Computed values

When AgMg$_2$Y [Cmcm, #63] is calculated with r²SCAN, the g(E$_F$) is 0.59 per eV per atom. When Zn$_2$Ag$_4$Sr [I4/mmm, #139] is calculated with r²SCAN, the width of the hyperbolic frequency range is 0.00 eV and the average interband ε₂ between 800 and 2500 nm is 40. When SiSSe [C2/m, #12] (P = 2 GPa) is calculated with PET-OMat-S+D3(BJ) (machine-learned potential), the lowest optical-branch frequency at the BZ center (negative for an imaginary mode) is 78.93 cm-1. When PdHgCsF$_5$ [Imma, #74] is calculated with r²SCAN, the calculated band gap is 1.24 eV. When C$_{30}$H$_{22}$N$_8$O$_2$ [P$\bar{1}$, #2] is calculated with r²SCAN+rVV10 shifted to the HSE06 gap, the calculated absorption threshold measured from the band-gap energy is 0.04 eV, the threshold energy for direct absorption of 10 per micrometer is 2.60 eV, the direct-transition absorption coefficient α(589 nm) is 0.00 per μm and the ideal PCE at 0.5 μm absorber thickness (direct transitions only) is 11.2 %. We ran r²SCAN+rVV10 on Pbam Pb3O4(100) on P21/c Ba3As14(010) and found that its work per unit area to separate the interface into two free surfaces is 0.899 J m-2, its shortest interfacial contact distance is 1.78 Å and its interfacial dipole is 0.223 eV. We ran r²SCAN on Zn$_3$AgPd$_4$ [Pmmm, #47] (remark: metallic, and in good metals electrons carry most of the heat) and found that its bulk-to-shear modulus ratio is 3.28, its speed of sound (longitudinal) is 4.54 km s⁻¹, its transverse acoustic velocity is 2.11 km s⁻¹, its average acoustic velocity is 2.38 km s⁻¹, its Debye temperature is 290 K and its minimum lattice thermal conductivity κ$_{min}$ is 0.82 W m⁻¹ K⁻¹. We ran r²SCAN+DMFT at 600 K with a fixed double counting, paramagnetic on CuAl2-type dimanganese boride and found that its charge gap of the paramagnetic DMFT solution is 0.0 eV, its largest equal-time local moment ⟨m_z²⟩^(1/2) from dynamical mean-field theory (DMFT) is 2.01 Bohr magnetons and its largest PM-state long-lived site magnetic moment along one axis calculated with DMFT is 0.44 Bohr magnetons. In the lab, Mn2B (phase not stated) shows a band gap of 0 eV (a metal, no gap). We ran r²SCAN with HSE06 band edges on substitutional Zr on the Y site in Y$_2$MoO$_{12}$Se$_3$ [P$\bar{1}$, #2] (atomic position 2i: 0.2, 0.18, 0.17) (remark: further charges may be stable) and found that its ZPL (h⁺ capture at q = 0) is 3.21 eV, its relaxation energy for hole capture in charge state 0 is 0.87 eV, its mean phonon energy ħω for hole capture at q = 0 is 77 meV, its lower bound on the Huang–Rhys factor S for hole capture in charge state 0 is 11.3, its classical hole capture barrier (q = 0) is 1.57 eV and its emission peak energy for radiative hole capture in charge state 0 is 2.34 eV. We ran r²SCAN+rVV10 on platinum diselenide [Pbca, #61] and found that its average Bader charge of Pt is 0.01 e and its average Bader charge of Se is -0.01 e. We ran r²SCAN on Au3Sb [Cmcm] and found that its free-carrier plasma energy without interband screening is 5.64 eV, its smallest principal value of unscreened ħω_p is 5.30 eV, its lowest plasmon frequency is 12.28 eV, its plasmonic FOM (−Re ε/Im ε) at 633 nm is 0.64, its fraction of incident sunlight absorbed by an opaque specimen is 31 % and its visible light transmittance of a 10 nm film is 22 %. When InPd$_6$Sr$_2$Sb [C2/m, #12] is calculated with r²SCAN, the g(E$_F$) is 0.46 per eV per atom. We ran r²SCAN on Ca3La2 [R-3m] and found that its mean atomic volume is 41.7 Å3/atom. We ran r²SCAN+rVV10 on C$_{10}$H$_{16}$N$_2$S$_2$ [C2/c, #15] and found that its formation energy is -0.10 eV/atom. When bismuth trifluoride [P$\bar{3}$c1, #165] is calculated with GW (G₀W₀@r²SCAN), the calculated direct band gap is 8.02 eV, the Z$_{VBM}$ is 0.79, the quasiparticle weight at the conduction band minimum is 0.84, the calculated fundamental gap including spin–orbit effects is 6.83 eV and the calculated lowest direct energy gap with spin–orbit effects is 6.91 eV. When Zn$_8$Au$_6$Mn [R$\bar{3}$, #148] is calculated with r²SCAN, the C15 is 6.1 GPa.